We ran PBE on Mn2RhCo in #225 (remark: another spin order may be lower) and found that its total moment μ_tot is 8.04 μB per formula unit.

We ran r2SCAN on Ca2PbSnTe4 in #123 and found that its total moment μ_tot is 0.00 μB per formula unit.